ordered Mg₂.₈₁₂₅Cd₀.₁₈₇₅N₂ (R3)
functional: r2SCAN, without spin-orbit coupling, at 300 K
density-of-states mass of the electrons: 0.21 mₑ
density-of-states mass of the holes: 9.87 mₑ

Ag2 S1 Si1 Te2 (Cmc2₁)
functional: r2SCAN+rVV10
density-of-states mass of the electrons: 0.21 mₑ
density-of-states mass of the holes: 1.35 mₑ
electrons' least distance to the next band, among the states near their edge: 0.38 eV
electron mass in the lightest direction: 0.12 mₑ
electron mass in the heaviest direction: 0.32 mₑ
distance from the electrons' edge to the other spin's: 0.00 eV